Task: estimate the PBEsol result for tetragonal Pt₃PdFe₄ (P4mm) (remark: another spin order may be lower).
Answer: total spin moment 12.70 μB/formula unit